Simulation summary

crystal; space group; case; theory; result; measured
LiSbO₃ (lithium antimonate); Pnma, orthorhombic; -; DFT (r2SCAN); net magnetic moment 0.0 μB per atom; -
V₃Ni₃BeSi₂; P6̄2m, hexagonal; -; DFT (r2SCAN); "density 6.27 g/cm³; energy above competing phases 89 meV/atom; cohesive energy 5.02 eV/atom; states at Fermi level 0.65 per eV per atom"; -
KReO4; I41/a; -; DFT (r2SCAN); "bulk modulus 25 GPa; shear modulus 14 GPa; Young's modulus 35 GPa"; bulk modulus 18 GPa
MgGeN₂ (magnesium germanium nitride); P3m1, trigonal; ε_biax = +1.5% in the (0001) plane; PBE+D3; "energy relative to the unstrained cell 4.897 meV/atom; mean in-plane stress, positive in tension 4.252 GPa"; -
Cu₃Sn; Pm3̄m, cubic; -; DFT-PBE; "density of states within about 0.2 eV of the Fermi level 0.301 states/eV per atom; mean Fermi velocity 10.60 10⁵ m/s"; -
La₃Th; P4/mmm, tetragonal; -; PBEsol with the coupling to phonons; Sommerfeld coefficient γ 47.19 mJ/(mol K²); -
NaCuO; I4/mmm, tetragonal; -4.5% (100) biaxial strain, out-of-plane dimension fixed; DFT-PBE; theoretical smallest direct gap 1.424 eV; -
NiHfN₂; P4/mmm, tetragonal; -; DFT (r2SCAN); "density 10.47 g/cm³; cohesive energy 6.14 eV/atom; states at Fermi level 0.225 per eV per atom"; -
RbI₂; P2₁/c, monoclinic; -; r2SCAN+rVV10; volume 49 Å³ per atom; -
Ca₂MnO₂(OH)₃; P1̄, triclinic; -; r2SCAN+U+rVV10; lead of parallel spins over the best other order -23 meV per magnetic atom; -
NiSn₂; P3̄m1, trigonal; -; DFT-PBEsol; "density 8.267 g/cm³; mean distance to the nearest neighbour 2.575 Å; lattice constant a 3.432 Å; lattice constant c 5.832 Å; mean distance from the Sn site to its 3 nearest neighbours 2.575 Å"; -
SnSiO₄; I4₁/amd, tetragonal; -; DFT (r2SCAN); volume 11 Å³ per atom; -